{"compound": "Ir4GeSi3", "space_group": "No. 6", "method": "r²SCAN", "absorption cross section per particle volume (C_abs/V) for a small sphere immersed in water, 400 to 700 nm [μm²/μm³]": 7.9, "absorption cross section per particle volume (C_abs/V) for a small sphere immersed in water, 700 to 1350 nm [μm²/μm³]": 7.6}
{"compound": "Ti2Ru3Ga", "space_group": "No. 123", "method": "r²SCAN", "L*": 79, "color coordinate a*": -1, "CIELAB b* (+ yellow, − blue)": -3, "C* value in CIELAB color space": 3}